Zr2SnPtS8 [No. 12] | PET-OMat-S (machine-learned potential) | cell volume (24 atoms) 555.7 Å³